DFT results

With r²SCAN+rVV10, we obtain for Tl₄(HAsO₄)₂·H₂O in #5 a unit-cell volume of 578.0 Å³ and a number of formula units Z of 2.
Calculations on C48H20I4 in P-1 with LDA yield a unit-cell volume of 806.5 Å³ and a number of atoms in the cell of 72.
Calculations on Ag3 As1 Se4 in #121 with r²SCAN yield a unit-cell volume (16 atoms) of 418.2 Å³ and a volume per atom of 26.14 Å³.
With vdW-DF-cx, we obtain for Mo2 Ru1 in #139 a unit-cell volume of 89.55 Å³ and a number of atoms in the cell of 6.